Formula  Space group  Functional  Remark  Result
Ti4CuAg5 intermetallic  Amm2  HSE06  another spin order may be lower  magnetic moment 4.67 μB/formula unit
titanium molybdenum carbide (TiMo2C2)  R-3m  PBEsol  -  net magnetic moment per f.u. 0.00 μB
scandium zirconium nitride (Sc3ZrN3)  I-43m  r2SCAN  -  total spin moment 0.00 μB/formula unit
vanadium indium carbide (V3In2C)  P4132  r2SCAN  the magnetic order is undecided  net magnetic moment 0.09 μB per formula unit
Sm2Ge2O7  Pnma  r2SCAN  4f moments left out  magnetic moment 0.00 μB/formula unit
Nb2AuC  P63/mmc  r2SCAN  -  net moment 0.00 μB/formula unit
A15 AlV3  -  HSE12  doubtful; other calculations of this phase find no net moment  net moment 2.06 μB/formula unit
niobium nitride (Nb3N5)  Pnma  r2SCAN  -  magnetic moment 0.00 μB per formula unit
cesium rubidium nickel bromide (CsRbNiBr5)  Imm2  WC  another spin order may be lower  net moment per formula unit 1.00 μB
cesium lithium tungsten oxide (CsLiWO4)  I-4  r2SCAN  -  total magnetic moment 0.00 μB/formula unit
NbFeO2F4  Pc  r2SCAN+U+rVV10  -  total magnetic moment 0.00 μB per formula unit
La4N2Te3  C2/m  r2SCAN  -  total spin moment 0.00 μB/formula unit
MoTeSe  P-3m1  optB86b-vdW  -  net magnetic moment per f.u. 0.00 μB
YMgFe2  Pmma  r2SCAN  -  total magnetic moment 0.00 μB/formula unit
iron beryllium germanide (FeBeGe)  I4mm  PBEsol  -  total spin moment 0.00 μB per formula unit
KAu intermetallic  P63/mmc  r2SCAN+rVV10  -  total spin moment per formula unit 0.00 μB